Mg3ZrO5 (P-1) was studied in r²SCAN, where its magnetic moment equals 0.00 μB/formula unit.